compound & symmetry & method & remark & net magnetic moment μ [Bohr magnetons per atom] \\
\hline
trigonal Cl9 Cs3 Eu2 & P$\bar{3}$m1, #164 & r2SCAN+rVV10 & the magnetic order is undecided & 0.86 \\